Calculated properties

Formula	Space group	Method	Remark	Result
monoclinic Mo$_2$V$_3$Hf$_2$	C2/m, No. 12	HSE06	doubtful: this method may have relaxed the cell to another structure than the given one	cell volume V (Z = 2) 228.5 Å³
Li3Ba2NbN4	C2/c	PBEsol	-	cell volume V 596.8 Å³; number of atoms in the cell 40; volume per atom 14.92 Å³
BC8 elemental silicon	-	MACE-MPA-0 (machine-learned potential)	-	cell volume V 294.6 Å³; number of atoms in the cell 16
cubic elemental lithium	Fm$\bar{3}$m, No. 225	PBEsol	-	cell volume V (4 atoms) 81.48 Å³
In4GaAs5	I-4	r2SCAN	-	cell volume V 544.7 Å³; number of formula units Z 2
cubic Ni$_2$SiSe$_4$	Fd$\bar{3}$m, No. 227	PBEsol	-	cell volume V (56 atoms) 1033 Å³; volume per atom 18.44 Å³
LiSbTe2	R3m	PBE	-	cell volume V (hexagonal axes) 442.9 Å³; number of atoms in the cell 12
tetragonal SnV$_7$	I4/mmm, No. 139	PBEsol	-	cell volume V (16 atoms) 222.2 Å³
orthorhombic TaSiC$_2$	Pmm2, No. 25	LDA	-	cell volume V 44.95 Å³; number of atoms in the cell 4; volume per atom 11.24 Å³
HfCuGaAl	Pmmm	LDA	-	cell volume V 60.09 Å³; number of formula units Z 1
tetragonal AlNbC$_2$	P4/mmm, No. 123	PET-OMat-S (machine-learned potential)	-	cell volume V 43.01 Å³; number of atoms in the cell 4
SnGe3C4	Amm2	SevenNet-l3i5 (machine-learned potential)	-	cell volume V 218.6 Å³; number of formula units Z 2
tetragonal hafnium monohydride	P4$_2$/mmc, No. 131	r2SCAN	-	cell volume V 49.32 Å³; number of atoms in the cell 4
Cu2MnZrSe4	Fmm2	HISS	-	cell volume V 775.2 Å³; number of atoms in the cell 32
trigonal PdSeTe	P3m1, No. 156	PBE+D3(BJ)	-	cell volume V (Z = 1) 64.21 Å³
orthorhombic Nd$_2$SiS	Cmcm, No. 63	r²SCAN+rVV10	-	cell volume V (16 atoms) 382.9 Å³
orthorhombic sodium aurate	Cmcm, No. 63	HSE06	-	cell volume V (Z = 4) 244.0 Å³; volume per atom 15.25 Å³
monoclinic CuPt$_5$Co$_4$	Cm, No. 8	EAM (force field)	-	cell volume V 258.7 Å³; number of atoms in the cell 20
trigonal Ni$_2$CoNb$_3$Si$_3$	P3m1, No. 156	r2SCAN	-	cell volume V (Z = 1) 134.5 Å³
orthorhombic GaGd$_4$SbS$_9$	Aea2, No. 41	r²SCAN+D3	-	cell volume V 2647 Å³; number of atoms in the cell 120
cubic CsNaGeF$_6$	F$\bar{4}$3m, No. 216	PET-MAD-S 1.6 (machine-learned potential)	-	cell volume V 610.1 Å³; number of atoms in the cell 36
trigonal BiZrLaO6	P312, No. 149	WC	-	cell volume V (Z = 1) 136.3 Å³
BiInF6	P-3	SevenNet-l3i5 (machine-learned potential)	doubtful: it relaxed to a cell whose proportions differ from the given one's by over 8%	cell volume V 453.9 Å³; number of formula units Z 3; volume per atom 18.91 Å³
cubic CoTa$_7$	Im$\bar{3}$m, No. 229	r²SCAN+rVV10	-	cell volume V 269.5 Å³; number of formula units Z 2; volume per atom 16.84 Å³